DFT results

r²SCAN predicts that cubic ordered Mg0.25Zn0.75Se (P-43m) has a shear modulus of 26 GPa and a Young's modulus of 67 GPa.
PBEsol gives orthorhombic KNa2P (Pmmn) (+0.75% (001) biaxial strain) an energy relative to the unstrained cell of 0.306 meV/atom and a mean in-plane stress, positive in tension of 0.237 GPa.
HSE06 gives a beryllium substitutional on boron (Be_B) in rhombohedral K7BaY2B15O30 (R32) (Wyckoff 9d, x = 0.75, y = 0, z = 0) (remark: further charges may be stable) a transition level above valence band (0/-1) of 1.40 eV and a transition level below conduction band (0/-1) of 4.78 eV.
vdW-DF-C09 predicts that monoclinic BaSn2O3 (C2/c) has a hole mass (harmonic mean over directions) of 0.691 m_e.
r²SCAN gives tetragonal CaRhZnSi2 (I-4m2) a nearest neighbours (Si–Si) of 2.40 Å, a nearest neighbours (Rh–Si) of 2.44 Å, a nearest neighbours (Zn–Si) of 2.44 Å and a nearest neighbours (Ca–Si) of 3.12 Å.
r²SCAN gives MnGa2SeS3 (P1) a bulk over shear modulus of 1.84, a longitudinal sound speed of 4.40 km/s, a transverse sound speed of 2.47 km/s, a mean sound speed of 2.75 km/s, a Debye temperature of 289 K and a minimum lattice thermal conductivity of 0.65 W/(m K).
PBEsol predicts that roquesite (copper indium disulfide) (-3% (100) biaxial strain) has a lowest optical phonon at the zone centre (negative if imaginary) of 66.07 cm⁻¹.
RPA@r2SCAN gives wurtzite magnesium monosulfide (P63mc) (remark: doubtful: it includes the strain energy of another functional's geometry) a formation energy of -1.79 eV per atom. In the lab, MgS (Fm-3m) shows a formation enthalpy of -346 kJ/mol (298.15 K).
r²SCAN gives CsCl-type LaIn (Pm-3m) a resistivity rise at 300 K of 0.34 % per K, a resistivity at 77 K of 11 μΩ cm, a resistivity of 8nm wire along best of three axes at 300 K of 87 μΩ cm, a current weighted mean free path at 300 K of 8.8 nm, a Drude lifetime at 300 K of 11 fs and an electronic thermal conductivity by Wiedemann Franz at 300 K of 16 W/(m K).
PBEsol+DMFT at 600 K with U = 7.3 eV, J = 0.94 eV and a fixed double counting predicts that CoPd5Pb2Bi2Se4 (C2) (u: 7.3, j: 0.94, double counting: fixed, bands: pbesol, kelvin: 600) has a magnetic ions' share of the states at the poorer edge of the gap by DMFT, taken as 0 if there is no gap or a wide band sets it of 0.00 %.
PET-OMat-S (machine-learned potential) gives tetragonal Ba2Sr2InGa3Al4 (I4mm) a shear modulus (Hill average) of 17.93 GPa, a Young's modulus (Hill average) of 44.37 GPa, a highest zone-centre vibration of the computed cell of 242.4 cm⁻¹, an energy of mixing from BaSrGa2Al2 and BaSrIn2Al2 in the P4mm structure of 1.144 meV/atom, a Poisson's ratio (Hill average) of 0.237 and a longitudinal speed of sound in a polycrystal of 3.465 km/s.
r2SCAN+U predicts that monoclinic BaV(PO4)2 (C2/m) has a largest spin moment within a sphere of 0.80 μB.